Computed values

Crystal & Symmetry & System & Theory & Result \\
\hline
NbMgLaSrO$_{6}$ & No. 82 & hole carriers & r²SCAN with spin–orbit coupling & maximum S²σ/τ at 300 K 22 ×10¹⁰ W/(m K² s); maximum S²σ/τ at 600 K 34 ×10¹⁰ W/(m K² s); maximum S²σ/τ at 900 K 37 ×10¹⁰ W/(m K² s) \\
CrMgRb$_{2}$H$_{6}$ & No. 164 & - & HSE06 & heat of formation -0.23 eV per atom \\
SnPt$_{2}$Tm & No. 194 & - & r2SCAN & Eliashberg coupling constant λ 0.32; relative contribution of the three lowest phonon branches to λ 16 %; superconducting critical temperature T$_{c}$ in the absence of 4f moments 0.00 K; anisotropic-gap critical temperature with the 4f electrons treated as non-magnetic 0.00 K; γ (with electron-phonon mass enhancement) 5.1 mJ/(K² mol of formula units); total density of states at E$_{F}$ (spin up + spin down) 0.41 per eV per atom \\
P42/nmc Nb4O5(100) on Amm2 BaTiO3(010) & - & - & r²SCAN+rVV10 & shortest film–substrate distance 1.91 Å; interfacial dipole shift -0.01 eV \\